Within PBEsol, CdZn3Te4 (P-43m) is found to have a volume of the conventional unit cell of 235.9 Å³ and a number of formula units Z of 1.
monoclinic ordered Zr₂PSe₀.₅S₁.₅ (Pm) was studied in r2SCAN+D3(BJ), where its volume of the conventional unit cell (10 atoms) equals 211.9 Å³.
trigonal Rh₂CuAl₃ (P3̄m1) was studied in HSE06, where its volume of the conventional unit cell equals 79.14 Å³, its number of atoms in the cell equals 6 and its volume per atom equals 13.19 Å³.
Within PBEsol, monoclinic Sc₄CSeS₂ (P2/m) is found to have a volume of the conventional unit cell of 133.0 Å³, a number of atoms in the cell of 8 and a volume per atom of 16.62 Å³.
Within PET-MAD-S 1.6 (machine-learned potential), monoclinic Au₃CuSn₄ (P2/m) is found to have a volume of the conventional unit cell of 175.2 Å³, a number of formula units Z of 1 and a volume per atom of 21.91 Å³.
rhombohedral EuOH (R3̄m) was studied in PET-OMat-S (machine-learned potential), where its volume of the conventional unit cell (hexagonal axes) equals 254.0 Å³ and its number of formula units Z equals 6.
orthorhombic Ta₂NbV₃Mn₆ (Cmmm) was studied in r²SCAN, where its volume of the conventional unit cell (Z = 2) equals 310.4 Å³.
Within r²SCAN, hexagonal SrAuP (P6̄m2) is found to have a volume of the conventional unit cell (Z = 1) of 69.75 Å³ and a volume per atom of 23.25 Å³.
hexagonal SnGe (P6₃mc) was studied in PBEsol, where its volume of the conventional unit cell equals 119.5 Å³ and its number of formula units Z equals 2.
Within r²SCAN, Ba4SrSn5O15 (P4/mmm) is found to have a volume of the conventional unit cell of 349.2 Å³, a number of formula units Z of 1 and a volume per atom of 13.97 Å³.
K3Cr4F12 (P1) was studied in r2SCAN+U, where its volume of the conventional unit cell equals 271.9 Å³ and its number of atoms in the cell equals 19.
cubic Ca₄Po₃Te (Pm3̄m) was studied in GAM, where its volume of the conventional unit cell (Z = 1) equals 294.2 Å³ and its volume per atom equals 36.77 Å³.
Within EAM (force field), trigonal CoAgCu₂ (P3m1) is found to have a volume of the conventional unit cell (Z = 1) of 53.11 Å³.
tetragonal BaWSe₄ (I4₁/amd) was studied in PET-OMat-S+D3(BJ) (machine-learned potential), where its volume of the conventional unit cell equals 848.3 Å³ and its number of formula units Z equals 4.
Within optB88-vdW, LiThNSe (R-3m) is found to have a volume of the conventional unit cell (hexagonal axes, Z = 6) of 460.6 Å³.
cubic platinum silicide (PtSi) (F4̄3m) was studied in r²SCAN, where its volume of the conventional unit cell (8 atoms) equals 156.7 Å³.
Within MACE-MPA-0 (machine-learned potential), monoclinic CaLa₂Ni₄Ga₂ (C2/m) is found to have a volume of the conventional unit cell of 353.8 Å³ and a number of atoms in the cell of 18.
Within MS1, cubic BaSrOsH₆ (F4̄3m) is found to have a volume of the conventional unit cell of 487.2 Å³ and a number of formula units Z of 4.
Within r²SCAN, half-Heusler ScNiSb is found to have a volume of the conventional unit cell of 224.4 Å³ and a number of atoms in the cell of 12.
Within rev-vdW-DF2, triclinic PdTe₆Br₂ (P1̄) is found to have a volume of the conventional unit cell (Z = 1) of 271.1 Å³.
Sr2CaWO6 (P21/c) was studied in BEEF-vdW, where its volume of the conventional unit cell equals 287.2 Å³ and its number of formula units Z equals 2.
Within PBE, trigonal niobium carbide (NbC) (P3m1) is found to have a volume of the conventional unit cell of 136.6 Å³ and a number of formula units Z of 5.
hexagonal Zr₆GaSn (P6̄m2) was studied in PBE, where its volume of the conventional unit cell equals 172.2 Å³ and its number of atoms in the cell equals 8.
Within r2SCAN+rVV10, tetragonal Sc₆Pt₅ (I4/mmm) is found to have a volume of the conventional unit cell (22 atoms) of 398.4 Å³ and a volume per atom of 18.11 Å³.
Within LDA, hexagonal Ti₂InC (P6₃/mmc) is found to have a volume of the conventional unit cell of 114.2 Å³ and a number of atoms in the cell of 8.
Within r²SCAN, cubic Mg₂NiAu (Fm3̄m) is found to have a volume of the conventional unit cell (Z = 4) of 248.2 Å³.
orthorhombic NaGaPH (Cmc2₁) was studied in PET-MAD-S 1.6+D3(BJ) (machine-learned potential), where its volume of the conventional unit cell equals 267.4 Å³, its number of atoms in the cell equals 16 and its volume per atom equals 16.71 Å³.
Within PET-MAD-S 1.6 (machine-learned potential), rhombohedral HgZrH₆ (R3̄m) is found to have a volume of the conventional unit cell (hexagonal axes, Z = 3) of 191.2 Å³.
Within r²SCAN, orthorhombic Y₂Ga₃N₅ (Imm2) is found to have a volume of the conventional unit cell of 256.1 Å³ and a number of formula units Z of 2.
Within PET-OMAD-S (machine-learned potential), MnP-type NiSi (Pnma) is found to have a volume of the conventional unit cell (Z = 4) of 94.61 Å³.
Within r²SCAN, trigonal CoPt₂Ni₉ (P3̄m1) is found to have a volume of the conventional unit cell of 138.6 Å³ and a number of atoms in the cell of 12.
Within PBE+U, monoclinic Mn₂NiTeO₆ (P2₁/c) is found to have a volume of the conventional unit cell (20 atoms) of 223.2 Å³.